DFT results

compound	space group	functional	S_vib(50 K) [J/(mol K)]	S_vib(100 K) [J/(mol K)]	S_vib(200 K) [J/(mol K)]	S_vib(298 K) [J/(mol K)]	S_vib(600 K) [J/(mol K)]	S_vib(1000 K) [J/(mol K)]
CaRhF6	P312	DFT (r2SCAN)	24.8	67.2	146.4	208.8	335.2	434.4
cubic PtGeTe	P213	DFT (r2SCAN)	9.6	34.8	76.2	104.1	154.8	192.9
triclinic La2Si2O7	P1	DFT (r2SCAN)	14	53	134	202	358	487
hexagonal CaMgSn	P-62m	DFT (r2SCAN)	10.8	36.6	78.3	106.2	156.9	195.0
monoclinic IrSiS	P21/c	DFT (r2SCAN)	3.6	15.6	43.5	66.6	114.3	151.5
Li2MnSnS4	Pna21	DFT (r2SCAN)	24.0	69.6	156.8	222.4	352.8	452.8
tetragonal CaMg6NiO8	P4/mmm	r2SCAN+U	3	34	146	254	496	691
Ba5LaO6	C2/m	DFT (r2SCAN)	47	142	298	406	607	758
SmNiIn	P-62m	DFT (r2SCAN)	18.0	51.6	97.5	126.3	177.9	216.0
triclinic BaAu2SnSe3S	P1	r2SCAN+rVV10	79.2	164.8	280.0	354.4	491.2	592.0
orthorhombic Sr2ZnS3	Pnma	DFT (r2SCAN)	19.8	67.2	145.8	199.8	300.6	376.8
rhombohedral InSnSbSe	R3m	r2SCAN+rVV10	36.8	82.8	144.0	182.0	250.8	301.6